Computed values

At the r²SCAN+rVV10 level, the (0 0 1) facet of nickel hexathiohypodiphosphate (C2/m) (terminated by 3 S, with P beneath) shows a cleavage energy of 19.6 meV/Å² and a tensile surface stress averaged over directions of 0.0 N/m.

According to r²SCAN+rVV10, the (2 0 -1) facet of Ti2TeSe6 (C2/m) (terminated by 3 Se, with Ti2Te beneath) has a cleavage energy of 19.3 meV/Å² and a tensile surface stress averaged over directions of 0.0 N/m.

At the r²SCAN+rVV10 level, the (20-1) surface of Nb2PdSe6 (C2/m) (ending in Se over 2 Se) shows a cleavage energy of 24.5 meV/Å² and a tensile surface stress averaged over directions of 0.1 N/m.

According to r²SCAN+rVV10, the (0001) facet of Ge2O3 (R-3) (Ge-terminated, with 3 O beneath) has a cleavage energy of 17.6 meV/Å² and a tensile surface stress averaged over directions of 0.0 N/m.